Computed values

* cubic AuRb(210) (F-43m, No. 216): r2SCAN+rVV10 (remark: may be polar) surface energy 0.1 J/m2
* orthorhombic O8PdPtRu2 (Immm, No. 71): r2SCAN+rVV10 formation energy -0.9 eV/atom
* tetragonal Cd5OS4 (I-4m2, No. 119), N-for-S substitution (NS), defect at 4f (0, 0.5, 0.66), synthesis conditions under which it forms most readily: r2SCAN with HSE06 band edges formation energy with Fermi level at valence band top (charge +1) 3.96 eV, formation energy with Fermi level at valence band top (charge 0) 3.30 eV, formation energy with Fermi level at valence band top (charge -1) 4.11 eV
* monoclinic CaIrO5Zn (C2/c, No. 15): r²SCAN largest spin moment within a sphere 1.03 μB, best other order less best altermagnet -26 meV per magnetic atom
* tetragonal AuCuTi4 (P4/mmm, No. 123): r²SCAN states at Fermi level with spin-orbit coupling 0.47 per eV per atom
* amorphous niobium silicon titanium oxide (Nb0.53Si0.24Ti0.23O2.265): r2SCAN with HSE06's shift (remark: a learned potential made the glass) computed Tauc gap 4.302 eV, refractive index at 633 nm 2.050
* orthorhombic Ba4GaO (Pmn21, No. 31): r²SCAN electrons per atom (filled shells, O 2p) 5.3, band centre from the Fermi level (filled shells, O 2p) -3.70 eV
* monoclinic Fe2Mg2Se5 (C2/m, No. 12): r²SCAN volume 21 Å³/atom
* orthorhombic Ag2AlAu5 (Pbam, No. 55): r²SCAN field gradient Vzz (Ag) 0.76 ×10²¹ V/m², field gradient's asymmetry (Ag) 0.68, field gradient Vzz (Al) 1.26 ×10²¹ V/m², field gradient's asymmetry (Al) 0.32, quadrupole coupling size (Al) 4.48 MHz, highest NQR line (Al) 1.32 MHz
* orthorhombic GdNaO4Ti (Pbcm, No. 57): r²SCAN electron density of states mass 2.2 m_e, effective density of conduction states at 300 K 8.3e+19 per cm³, distance to the next conduction band of its spin 0.01 eV, hole mass 6.0 m_e, hole density of states mass 8.5 m_e, effective density of valence states at 300 K 6.2e+20 per cm³
* rhombohedral FeMg2O6Sb (R3, No. 146): r2SCAN+U electron effective mass 6.50 m_e
* triclinic CoMo11Si24 (P1, No. 1): r2SCANh volume 13 Å³/atom
* AgCu2PS4 (I-42m): r2SCAN shifted to the HSE06 gap refractive index at long wavelengths 2.70, electronic permittivity 7.28, refractive index at 589 nm 2.94, birefringence at long wavelengths 0.004, birefringence at 589 nm 0.024, onset of direct absorption at 1 per μm 2.60 eV
* triclinic AlGaSeTe3Zn (P1, No. 1): r2SCAN and r2SCAN+rVV10 (remark: signs depend on the cell's orientation) Pockels coefficient (r63) 3.92 pm/V, Pockels coefficient (r41) 3.79 pm/V, Pockels coefficient (r52) 3.74 pm/V, Pockels coefficient (r23) 1.03 pm/V, Pockels coefficient (r42) 0.66 pm/V, Pockels coefficient (r43) 0.58 pm/V
* tetragonal Br2Cl4Cs2V (I4/mmm, No. 139): r2SCAN+U+rVV10 electron effective mass 3.60 m_e
* tetragonal ordered Hf0.5Zr0.5Bi2 (I422, No. 97): r2SCAN+rVV10 shear modulus 39.5 GPa, Young's modulus 102 GPa, Poisson ratio 0.30, density 11.7 g/cm³, hydrostatic bulk modulus 83.3 GPa, universal anisotropy index 0.26